Compound; Symmetry; Method; Cell volume (hexagonal axes) [Å³]; Number of atoms in the cell
thallium mononitrate; R3m; GGA-PBEsol; 253.9; 15